Simulation summary

crystal	space group	functional	result
C2H6MnO6S	Fddd	r2SCAN+U+rVV10	Mn-site Vzz 1.77 ×10²¹ V/m²; asymmetry parameter of the electric field gradient at Mn 0.20; Mn quadrupolar coupling constant CQ (absolute value) 14.2 MHz; highest-frequency Mn NQR line 4.21 MHz; C-site Vzz 4.34 ×10²¹ V/m²; asymmetry parameter of the electric field gradient at C 0.22
GaYBaS4	P21/m	r2SCAN+rVV10	Ga-site Vzz 1.86 ×10²¹ V/m²; asymmetry parameter of the electric field gradient at Ga 0.66; Ga quadrupolar coupling constant CQ (absolute value) 7.68 MHz; highest-frequency Ga NQR line 4.10 MHz
AuLaOTe	Cmme	r2SCAN	La-site Vzz 11.5 ×10²¹ V/m²; asymmetry parameter of the electric field gradient at La 0.47; La quadrupolar coupling constant CQ (absolute value) 57.5 MHz; highest-frequency La NQR line 12.0 MHz; O-site Vzz -0.34 ×10²¹ V/m²; asymmetry parameter of the electric field gradient at O 0.75
ZrMnGa2	P4/mmm	r2SCAN	Zr-site Vzz 2.44 ×10²¹ V/m²; asymmetry parameter of the electric field gradient at Zr 0.37; Zr quadrupolar coupling constant CQ (absolute value) 10.4 MHz; highest-frequency Zr NQR line 3.04 MHz; Mn-site Vzz 5.78 ×10²¹ V/m²; asymmetry parameter of the electric field gradient at Mn 0.10
MnAu2Zn5	I4/mmm	r2SCAN	Mn-site Vzz 0.84 ×10²¹ V/m²; asymmetry parameter of the electric field gradient at Mn 0.00; Mn quadrupolar coupling constant CQ (absolute value) 6.72 MHz; highest-frequency Mn NQR line 2.02 MHz
TiGaRb2Br6	P21/c	r2SCAN+U+rVV10	Rb-site Vzz -1.31 ×10²¹ V/m²; asymmetry parameter of the electric field gradient at Rb 0.96; Rb quadrupolar coupling constant CQ (absolute value) 4.23 MHz; highest-frequency Rb NQR line 2.42 MHz; Ga-site Vzz -0.30 ×10²¹ V/m²; asymmetry parameter of the electric field gradient at Ga 0.42
Al3Zr4	P6/mmm	r2SCAN	Al-site Vzz -1.52 ×10²¹ V/m²; asymmetry parameter of the electric field gradient at Al 0.99; Al quadrupolar coupling constant CQ (absolute value) 5.40 MHz; highest-frequency Al NQR line 1.43 MHz
Lu2Cr2C3	C2/m	r2SCAN	Lu-site Vzz -18.6 ×10²¹ V/m²; asymmetry parameter of the electric field gradient at Lu 0.62; Lu quadrupolar coupling constant CQ (absolute value) 1573 MHz; highest-frequency Lu NQR line 324 MHz; Cr-site Vzz 1.93 ×10²¹ V/m²; asymmetry parameter of the electric field gradient at Cr 0.87